Q: What does OFR2 give for SSe3 (space group No. 1) (remark: doubtful: it includes the strain energy of another functional's geometry)?
A: The ΔE_mix vs. C2221 S and C2221 Se is 16.63 meV atom⁻¹.